Zr6NiSi2 in P-62m by r2SCAN → formation energy relative to the convex hull 63 meV per atom, cohesive energy 5.94 eV per atom, density of states at the Fermi energy 0.97 per eV per atom, unrenormalized Sommerfeld coefficient γ_0 20.61 mJ/(mol K²), ρ 6.32 g cm⁻³
Sr2Ga7Al in P-4m2 by r2SCAN → formation energy relative to the convex hull 4 meV per atom, cohesive energy 3.17 eV per atom, density of states at the Fermi energy 0.18 per eV per atom, unrenormalized Sommerfeld coefficient γ_0 4.3 mJ/(mol K²), ρ 5.47 g cm⁻³
FeNiPt6 in P4/mmm by r2SCAN → formation energy relative to the convex hull 17 meV per atom, cohesive energy 5.62 eV per atom, density of states at the Fermi energy 0.92 per eV per atom, unrenormalized Sommerfeld coefficient γ_0 17.28 mJ/(mol K²), ρ 18.43 g cm⁻³, DFT+SOC formation energy -0.181 eV per atom
LaNiAgP2 in P4/nmm by r2SCAN → formation energy relative to the convex hull 12 meV per atom, cohesive energy 4.57 eV per atom, density of states at the Fermi energy 0.27 per eV per atom, unrenormalized Sommerfeld coefficient γ_0 3.15 mJ/(mol K²), ρ 6.96 g cm⁻³
Hf2ZrInB in P4/mmm by r2SCAN → formation energy relative to the convex hull 34 meV per atom, cohesive energy 5.87 eV per atom, density of states at the Fermi energy 0.49 per eV per atom, unrenormalized Sommerfeld coefficient γ_0 5.80 mJ/(mol K²), ρ 9.73 g cm⁻³, DFT+SOC formation energy -0.470 eV per atom
Ca2Sc2Bi2P in I4/mmm by r²SCAN+rVV10 → formation energy relative to the convex hull 58 meV per atom, cohesive energy 4.20 eV per atom, density of states at the Fermi energy 0.60 per eV per atom, unrenormalized Sommerfeld coefficient γ_0 9.94 mJ/(mol K²), ρ 5.26 g cm⁻³, DFT+SOC formation energy -1.104 eV per atom
La6CoRh2Pd in R3 by r2SCAN → formation energy relative to the convex hull 83 meV per atom, cohesive energy 4.80 eV per atom, density of states at the Fermi energy 0.76 per eV per atom, unrenormalized Sommerfeld coefficient γ_0 17.8 mJ/(mol K²), ρ 6.85 g cm⁻³
Sn3AsTe2 in C2/c by r²SCAN+rVV10 → formation energy relative to the convex hull 43 meV per atom, cohesive energy 3.26 eV per atom, density of states at the Fermi energy 0.47 per eV per atom, unrenormalized Sommerfeld coefficient γ_0 6.60 mJ/(mol K²), ρ 6.63 g cm⁻³, DFT+SOC formation energy -0.169 eV per atom
Fe2Rh in I4/mmm by r2SCAN → formation energy relative to the convex hull 3 meV per atom, cohesive energy 5.12 eV per atom, density of states at the Fermi energy 0.50 per eV per atom, unrenormalized Sommerfeld coefficient γ_0 3.57 mJ/(mol K²), ρ 9.24 g cm⁻³
Sr6CuAg2 in C2/m by r2SCAN → formation energy relative to the convex hull 47 meV per atom, cohesive energy 2.37 eV per atom, density of states at the Fermi energy 0.68 per eV per atom, unrenormalized Sommerfeld coefficient γ_0 14.49 mJ/(mol K²), ρ 3.76 g cm⁻³
LaCu3Ni4O12 in Im-3 by r²SCAN+U → formation energy relative to the convex hull 0.0 meV per atom, density of states at the Fermi energy 0.17 per eV per atom, unrenormalized Sommerfeld coefficient γ_0 8.0 mJ/(mol K²), ρ 6.58 g cm⁻³
hexagonal barium vanadium sulfide (BaVS3) by r2SCAN → formation energy relative to the convex hull 44 meV per atom, cohesive energy 4.75 eV per atom, density of states at the Fermi energy 0.43 per eV per atom, unrenormalized Sommerfeld coefficient γ_0 5.05 mJ/(mol K²), ρ 4.21 g cm⁻³; vs experiment: density = 4.28 g/cm³ (hexagonal, X-ray diffraction)